Simulation summary

Copper-site cobalt in 3R-LaCuO₂ was studied in r2SCAN with HSE06 band edges, where its (+1/0) thermodynamic transition level above the valence band edge equals 1.24 eV, its (+1/0) thermodynamic transition level below the conduction band edge equals 2.62 eV, its (0/-2) thermodynamic transition level above the valence band edge equals 3.60 eV and its (0/-2) thermodynamic transition level below the conduction band edge equals 0.27 eV.
Tin-site antimony in Ba₄Sn₃O₁₀ (space group #139) (reduced coordinates (0, 0, 0.14), position 4e) was studied in r2SCAN with HSE06 band edges (remark: further charges may be stable), where its (+1/0) thermodynamic transition level above the valence band edge equals 3.11 eV and its (+1/0) thermodynamic transition level below the conduction band edge equals 0.01 eV.
Fluorine-site oxygen in SrMgZnF₆ (space group #163) was studied in DFT-HSE06, where its (+1/0) thermodynamic transition level above the valence band edge equals 0.75 eV, its (+1/0) thermodynamic transition level below the conduction band edge equals 7.11 eV, its (0/-1) thermodynamic transition level above the valence band edge equals 4.02 eV and its (0/-1) thermodynamic transition level below the conduction band edge equals 3.84 eV.
Within DFT-HSE06, the strontium–hydrogen complex (Sr_Zr–Hᵢ) in monoclinic ZrO₂ (space group #14) is found to have a (-1/-3) thermodynamic transition level above the valence band edge of 4.37 eV and a (-1/-3) thermodynamic transition level below the conduction band edge of 0.83 eV.
Within r2SCAN with HSE06 band edges, lanthanum-site chromium in SrLa₂O₄ (space group #227) is found to have a (0/-1) thermodynamic transition level above the valence band edge of 3.93 eV, a (0/-1) thermodynamic transition level below the conduction band edge of 1.22 eV, a (-1/-3) thermodynamic transition level above the valence band edge of 4.76 eV and a (-1/-3) thermodynamic transition level below the conduction band edge of 0.38 eV.
The silicon–yttrium complex (Si_Hf–Y_Hf) in monoclinic HfO₂ was studied in PBE0 (remark: some electrons of Si_Hf–Y_Hf(-2) may be the host's own; some electrons of Si_Hf–Y_Hf(-3) may be the host's own), where its (-2/-3) thermodynamic transition level above the valence band edge equals 5.62 eV.